According to HSE06 with spin–orbit coupling, positive charge carriers (holes) in ordered Cd0.5Zn0.5SiP2 [I-4] has a Seebeck coefficient α for a doping density of 1e+18/cm³ at 900 K of 739 uV/K, a Seebeck coefficient α for a doping density of 1e+19/cm³ at 900 K of 541 uV/K, a Seebeck coefficient α for a doping density of 1e+20/cm³ at 900 K of 346 uV/K and a Seebeck coefficient α for a doping density of 1e+21/cm³ at 900 K of 168 uV/K.
At the HSE06 with spin–orbit coupling level, positive charge carriers (holes) in Zr3Sr4O10 [I4/mmm] shows a Seebeck coefficient α for a doping density of 1e+18/cm³ at 900 K of 814 uV/K, a Seebeck coefficient α for a doping density of 1e+19/cm³ at 900 K of 616 uV/K, a Seebeck coefficient α for a doping density of 1e+20/cm³ at 900 K of 419 uV/K and a Seebeck coefficient α for a doping density of 1e+21/cm³ at 900 K of 228 uV/K.
At the HSE06 with spin–orbit coupling level, electron carriers in beta-Hg3K2Ge2S8 shows a Seebeck coefficient α for a doping density of 1e+18/cm³ at 900 K of -525 uV/K, a Seebeck coefficient α for a doping density of 1e+19/cm³ at 900 K of -329 uV/K and a Seebeck coefficient α for a doping density of 1e+20/cm³ at 900 K of -150 uV/K.
According to r2SCAN with spin–orbit coupling, holes in BiAl2S4 [P4/nnc] has a Seebeck coefficient α for a doping density of 1e+18/cm³ at 900 K of 738 uV/K, a Seebeck coefficient α for a doping density of 1e+19/cm³ at 900 K of 540 uV/K, a Seebeck coefficient α for a doping density of 1e+20/cm³ at 900 K of 342 uV/K and a Seebeck coefficient α for a doping density of 1e+21/cm³ at 900 K of 149 uV/K.
At the HSE06 with spin–orbit coupling level, electron carriers in AlGeTe3 [P-31m] shows a Seebeck coefficient α for a doping density of 1e+18/cm³ at 900 K of -709 uV/K, a Seebeck coefficient α for a doping density of 1e+19/cm³ at 900 K of -511 uV/K, a Seebeck coefficient α for a doping density of 1e+20/cm³ at 900 K of -318 uV/K and a Seebeck coefficient α for a doping density of 1e+21/cm³ at 900 K of -138 uV/K.
According to HSE06 with spin–orbit coupling, electrons in BaSb2B2O7 [R32] has a Seebeck coefficient α for a doping density of 1e+18/cm³ at 900 K of -684 uV/K, a Seebeck coefficient α for a doping density of 1e+19/cm³ at 900 K of -486 uV/K, a Seebeck coefficient α for a doping density of 1e+20/cm³ at 900 K of -288 uV/K and a Seebeck coefficient α for a doping density of 1e+21/cm³ at 900 K of -100 uV/K.
At the HSE06 with spin–orbit coupling level, holes in AlAsO4 [I-4] (remark: The holes are so heavy that they may hop rather than move in bands, which the calculation assumes) shows a Seebeck coefficient α for a doping density of 1e+18/cm³ at 900 K of 941 uV/K, a Seebeck coefficient α for a doping density of 1e+19/cm³ at 900 K of 743 uV/K, a Seebeck coefficient α for a doping density of 1e+20/cm³ at 900 K of 544 uV/K and a Seebeck coefficient α for a doping density of 1e+21/cm³ at 900 K of 345 uV/K.
At the HSE06 with spin–orbit coupling level, electron carriers in ZnNa2Ge2S6 [Cc] shows a Seebeck coefficient α for a doping density of 1e+18/cm³ at 900 K of -644 uV/K, a Seebeck coefficient α for a doping density of 1e+19/cm³ at 900 K of -446 uV/K, a Seebeck coefficient α for a doping density of 1e+20/cm³ at 900 K of -250 uV/K and a Seebeck coefficient α for a doping density of 1e+21/cm³ at 900 K of -68 uV/K.
At the r2SCAN with spin–orbit coupling level, positive charge carriers (holes) in InDy3C [Pm-3m] (remark: The undoped crystal's own electrons and holes change the coefficient by 10 μV/K or more up to 10²⁰ per cm³ at 300 K, up to 10²⁰ at 600 K and up to 10²¹ at 900 K, and the second set's often at heavier doping and lower temperature too. Those values, of which some even have their sign reversed, hang on the overlap, and on giving electrons and holes the same relaxation time. r2SCAN can close a real gap. In the DFT code and without spin-orbit coupling, HSE06 gives these bands no gap) shows a Seebeck coefficient α for a doping density of 1e+18/cm³ at 900 K of -25 uV/K, a Seebeck coefficient α for a doping density of 1e+19/cm³ at 900 K of -23 uV/K, a Seebeck coefficient α for a doping density of 1e+20/cm³ at 900 K of -4 uV/K and a Seebeck coefficient α for a doping density of 1e+21/cm³ at 900 K of 108 uV/K.
According to r2SCAN with spin–orbit coupling, holes in TmCuGe [P63/mmc] (remark: The undoped crystal's own electrons and holes change the coefficient by 10 μV/K or more up to 10²¹ per cm³ at 300 K, up to 10²¹ at 600 K and up to 10²¹ at 900 K, and the second set's often at heavier doping and lower temperature too. Those values, of which some even have their sign reversed, hang on the overlap, and on giving electrons and holes the same relaxation time. r2SCAN can close a real gap. In the DFT code and without spin-orbit coupling, HSE06 gives these bands no gap) has a Seebeck coefficient α for a doping density of 1e+18/cm³ at 900 K of -32 uV/K, a Seebeck coefficient α for a doping density of 1e+19/cm³ at 900 K of -32 uV/K, a Seebeck coefficient α for a doping density of 1e+20/cm³ at 900 K of -31 uV/K and a Seebeck coefficient α for a doping density of 1e+21/cm³ at 900 K of -20 uV/K.
According to HSE06 hybrid DFT, electron carriers in HoRbS2 [R-3m] has a Seebeck coefficient α for a doping density of 1e+18/cm³ at 900 K of -671 uV/K, a Seebeck coefficient α for a doping density of 1e+19/cm³ at 900 K of -473 uV/K, a Seebeck coefficient α for a doping density of 1e+20/cm³ at 900 K of -278 uV/K and a Seebeck coefficient α for a doping density of 1e+21/cm³ at 900 K of -112 uV/K.
At the r2SCAN with spin–orbit coupling level, electron carriers in HfAl2O5 [Cmcm] shows a Seebeck coefficient α for a doping density of 1e+18/cm³ at 900 K of -751 uV/K, a Seebeck coefficient α for a doping density of 1e+19/cm³ at 900 K of -553 uV/K, a Seebeck coefficient α for a doping density of 1e+20/cm³ at 900 K of -355 uV/K and a Seebeck coefficient α for a doping density of 1e+21/cm³ at 900 K of -164 uV/K.
At the HSE06 with spin–orbit coupling level, positive charge carriers (holes) in Al2BaSb2O7 [R32] shows a Seebeck coefficient α for a doping density of 1e+18/cm³ at 900 K of 754 uV/K, a Seebeck coefficient α for a doping density of 1e+19/cm³ at 900 K of 556 uV/K, a Seebeck coefficient α for a doping density of 1e+20/cm³ at 900 K of 359 uV/K and a Seebeck coefficient α for a doping density of 1e+21/cm³ at 900 K of 175 uV/K.
At the r2SCAN with spin–orbit coupling level, electron carriers in TeOF2 [P2_1] shows a Seebeck coefficient α for a doping density of 1e+18/cm³ at 900 K of -734 uV/K, a Seebeck coefficient α for a doping density of 1e+19/cm³ at 900 K of -535 uV/K, a Seebeck coefficient α for a doping density of 1e+20/cm³ at 900 K of -338 uV/K and a Seebeck coefficient α for a doping density of 1e+21/cm³ at 900 K of -154 uV/K.
At the r2SCAN with spin–orbit coupling level, holes in YPSe2S2 [P-1] shows a Seebeck coefficient α for a doping density of 1e+18/cm³ at 900 K of 754 uV/K, a Seebeck coefficient α for a doping density of 1e+19/cm³ at 900 K of 556 uV/K, a Seebeck coefficient α for a doping density of 1e+20/cm³ at 900 K of 358 uV/K and a Seebeck coefficient α for a doping density of 1e+21/cm³ at 900 K of 162 uV/K.
At the r2SCAN with spin–orbit coupling level, electron carriers in SnBa2Te2S2 [P2_1/m] (remark: The undoped crystal's own electrons and holes change the coefficient by 10 μV/K or more up to 10¹⁸ per cm³ at 900 K, and the second set's often at heavier doping and lower temperature too. Those values hang on the gap, and on giving electrons and holes the same relaxation time. r2SCAN usually makes a gap too narrow. HSE06 gives these bands a gap of 1.30 eV) shows a Seebeck coefficient α for a doping density of 1e+18/cm³ at 900 K of -558 uV/K, a Seebeck coefficient α for a doping density of 1e+19/cm³ at 900 K of -391 uV/K, a Seebeck coefficient α for a doping density of 1e+20/cm³ at 900 K of -209 uV/K and a Seebeck coefficient α for a doping density of 1e+21/cm³ at 900 K of -86 uV/K.